DFT results

Within PET-OMat-S (machine-learned potential), MoW₂Ta₂N₅ in No. 5 is found to have a unit-cell volume of 211.5 Å³ and a number of atoms in the cell of 20.